Calculated properties

At the DFT-LDA level, a nanosheet of PbTiCl3I3 (P3) (2 layers) shows an energy of cleavage of 0.15 J/m².

Measurements on ZnS (F-43m) find a band gap of 3.66 eV (zincblende, 300 K). At the HSE06@PBE level, zinc-blende ZnS (F-43m) shows a calculated VBM–CBM gap of 3.39 eV.

Experiment gives ThS2 (Pnma) a cohesive energy of 6.15 eV per atom (heats of formation). Experiment gives ThS2 (orthorhombic, Pnma) a density of 7.36 g/cm³. At the DFT (r2SCAN) level, thorium disulfide (ThS2) (Fm-3m) shows a mass density of 6.60 g cm⁻³, a formation energy with respect to competing phases of -147 meV/atom and a crystal binding energy relative to isolated atoms of 6.26 eV per atom.

According to a fit to the RPA's screening (on r²SCAN's bands), calcium silicon nitride (CaSiN2) (I-42d) has an inverse screening length of 1.43 Å⁻¹.

According to r²SCAN+rVV10, Gd2SeBr2 (R-3m) has a mass density of 6.52 g cm⁻³, a formation energy with respect to competing phases of 11 meV/atom, a crystal binding energy relative to isolated atoms of 4.84 eV per atom and a DOS at the Fermi level of 0.28 per eV per atom.

At the DFT (PBEsol) level, TiRuAl (I4mm) shows a compression modulus of 175 GPa.

According to r²SCAN+rVV10, CsAl2F7 (P2/c) has a cell volume per atom of 13.3 A^3/atom.

At the DFT (PBEsol) level, CsCl-type YAu shows an average DOS within approximately ±0.2 eV of the Fermi level of 0.603 states/eV per atom, a mean Fermi speed of 6.094 10⁵ m/s, a direction-averaged Drude plasma frequency of 5.376 eV and a bulk resistivity × MFP, directional mean of 11.78 10⁻¹⁶ Ω m².

At the r²SCAN+D3(BJ) level, a sheet of NbWS2Te2 (Cm) (2 layers) shows an energy of cleavage of 0.55 J/m².

At the DFT (r2SCAN) level, Ba2Cu3O5 (Imm2) shows a max. atomic moment of 0.60 Bohr magnetons, a magnetisation μ0M of 0.00 T and an energy advantage of parallel spin alignment over the best alternative arrangement of -3 meV per magnetic atom.

According to DFT (PBEsol), rock-salt SrTe (Fm-3m) (-1.2% biaxial strain in the (110) plane) has a ν_VRH of 0.253, a longitudinal wave speed cL in a polycrystal of 3.682 km/s, an aggregate shear-wave velocity VS of 2.117 km/s and a θD^el of 213.1 K.

At the DFT (PBE) level, CaZrNi10 (P6/mmm) shows an average DOS within approximately ±0.4 eV of the Fermi level of 1.143 states/eV per atom, a spin polarisation in the vicinity of the Fermi level of -29.81 % and a largest atomic spin magnetic moment of 0.352 Bohr magnetons.